{"formula": "CaZnSi2N4", "sg": "I-4", "xc": "HSE06", "unit cell volume [Å³]": 179.7, "number of atoms in the cell": 16}
{"formula": "Hg4Mg2MnTe8Zn", "sg": "I-42m", "xc": "HSE06", "unit-cell volume (Z = 2) [Å³]": 1079}
{"formula": "CaZnIn", "sg": "P63/mmc", "xc": "r²SCAN", "volume of the conventional unit cell (6 atoms) [Å³]": 142.8}
{"formula": "Ge40Sb7", "sg": "P31m", "xc": "r2SCAN+rVV10", "conventional cell volume [Å³]": 1134, "number of atoms in the cell": 47}